{"compound": "cubic SrHg (110)/cubic CdS (110) interface", "method": "r2SCAN+rVV10", "shortest distance across [Å]": 2.95, "interface dipole [eV]": -2.08}
{"compound": "CaNiCu", "space_group": "No. 8", "method": "r²SCAN", "mean Bader basin volume (Ca) [Å³]": 14.2, "mean Bader basin volume (Ni) [Å³]": 18.4, "mean Bader basin volume (Cu) [Å³]": 18.4}
{"compound": "ordered W0.5Mo0.5Se2", "space_group": "No. 35", "method": "r2SCAN+rVV10 and r2SCAN", "electron Frohlich coupling": 0.025, "electron polaron binding [meV]": 0.87, "electron polaron mass [m_e]": 0.74, "hole Frohlich coupling": 0.029, "hole polaron binding [meV]": 0.99, "hole polaron mass [m_e]": 0.97}
{"compound": "Rh3GeBi2", "space_group": "Cmc21", "method": "r²SCAN", "states at the Fermi level [per eV per atom]": 0.50}
{"compound": "TiRhAg2Al8", "space_group": "No. 89", "system": "keeping the TiRhCu2Al8 lattice", "method": "HSE06", "calculated band gap [eV]": 0.00}
{"compound": "BaAg2C2O6", "space_group": "No. 147", "system": "keeping the PbAg2C2O6 lattice", "method": "LDA", "remark": "doubtful", "hole mass (harmonic mean over directions) [m_e]": 2.496}
{"compound": "Fe5Ni7", "space_group": "C2/m", "method": "PBEsol+DMFT at 600 K with a fixed double counting", "magnetic ions' share of the states at the poorer edge of the gap by DMFT, taken as 0 if there is no gap or a wide band sets it [%]": 0.00}
{"compound": "β-hafnium molybdate", "space_group": "No. 15", "system": "C at the O position, 8f site, fractional coordinates 0.15, 0.16, 0.94", "method": "r2SCAN with HSE06 band edges", "remark": "further charges may be stable", "zero phonon line (hole capture at charge +3) [eV]": 2.26, "relaxation energy (hole capture at charge +3) [eV]": 1.19, "emission peak if radiative (hole capture at charge +3) [eV]": 1.08, "emission width at 300 K (hole capture at charge +3) [eV]": 0.80}
{"compound": "FeSi2", "space_group": "C2/m", "method": "r²SCAN", "field gradient Vzz (Fe) [×10²¹ V/m²]": -6.68, "field gradient's asymmetry (Fe)": 0.65}
{"compound": "neptunium disilicide", "space_group": "No. 15", "method": "PBEsol", "volume [Å³ per atom]": 17.6}
{"compound": "Pa2GeAs3", "space_group": "No. 115", "method": "r²SCAN", "absorption of a small sphere in water (400 to 700 nm) [μm²/μm³]": 12, "absorption of a small sphere in water (700 to 1350 nm) [μm²/μm³]": 4.6}
{"compound": "Bi2MgInO6", "space_group": "No. 146", "method": "r²SCAN", "net moment [μB per atom]": 0.10}
{"compound": "Nb2Co3Ir3", "space_group": "No. 6", "method": "r²SCAN", "elastic constant (C44) [GPa]": 119, "elastic constant (C55) [GPa]": 126, "elastic constant (C66) [GPa]": 110, "elastic constant (C15) [GPa]": 3.4, "elastic constant (C25) [GPa]": 15.4, "elastic constant (C35) [GPa]": -15.1}
{"compound": "Y4MnN5", "space_group": "C2/m", "method": "r²SCAN", "volume [Å³ per atom]": 13.5}
{"compound": "LaMnN3", "space_group": "P-1", "method": "HSE06", "calculated least direct gap [eV]": 1.59}
{"compound": "Ca2AgZn", "space_group": "No. 38", "method": "r²SCAN", "states at the Fermi level per eV per atom of its element (Ca 3d)": 0.59, "states at the Fermi level per eV per atom of its element (Ag 4d)": 0.027, "states at the Fermi level per eV per atom of its element (Zn 3d)": 0.005}
{"compound": "AgPuTiS4", "space_group": "No. 74", "method": "r²SCAN", "calculated band gap [eV]": 0.00}
{"compound": "YMgAl", "space_group": "P-62m", "method": "r²SCAN", "bulk modulus [GPa]": 60}
{"compound": "CaLa2Pd4Al3", "space_group": "P-4m2", "method": "r²SCAN", "quadrupole coupling size (La) [MHz]": 29.3, "highest NQR line (La) [MHz]": 5.82}
{"compound": "chromium aluminum carbide", "space_group": "No. 166", "method": "r²SCAN", "mean phonon frequency (Cr) [cm-1]": 258, "mean phonon frequency (Al) [cm-1]": 240, "mean phonon frequency (C) [cm-1]": 614}
{"compound": "Co2ZnIn5", "space_group": "No. 84", "method": "r²SCAN", "mean field temperature [K]": 151, "Curie Weiss temperature [K]": 151, "magnon bandwidth [meV]": 213}
{"compound": "Sn3Se2S2", "space_group": "No. 12", "method": "r2SCAN+SOC", "remark": "The undoped crystal's own electrons and holes change the coefficient by 10 μV/K or more up to 10¹⁸ per cm³ at 600 K and up to 10¹⁹ at 900 K, and the second set's often at heavier doping and lower temperature too. Those values, of which some even have their sign reversed, hang on the gap, and on giving electrons and holes the same relaxation time. r2SCAN usually makes a gap too narrow. HSE06 gives these bands a gap of 0.94 eV", "undoped carriers of each sign (300 K) [per cm³]": 1.9e+14, "undoped carriers of each sign (600 K) [per cm³]": 1.8e+17, "undoped carriers of each sign (900 K) [per cm³]": 2.4e+18}
{"compound": "beta-tin selenide", "method": "r2SCAN+rVV10", "energy relative to the Pnma structure [meV/atom]": 15.62}
{"compound": "K2Fe2O(C2O4)2Cl2·4H2O", "space_group": "Fdd2", "method": "r2SCAN+U+rVV10", "electrons per atom (filled shells, K 3p)": 6.0, "band centre from the valence band top (filled shells, K 3p) [eV]": -10.69, "electrons per atom (filled shells, Fe 3d)": 5.7, "band centre from the valence band top (filled shells, Fe 3d) [eV]": -5.20, "electrons per atom (filled shells, H 1s)": 0.4, "band centre from the valence band top (filled shells, H 1s) [eV]": -6.50}